Computed values

- CdPbAs<sub>4</sub>P<sub>10</sub> (space group Pnma): r2SCAN unit cell volume (Z = 4) 1550 Å³
- ZnFeNiO<sub>4</sub> (space group Imma): CHGNet 0.3.0 (machine-learned potential) unit cell volume 299.4 Å³, number of atoms in the cell 28, volume per atom 10.69 Å³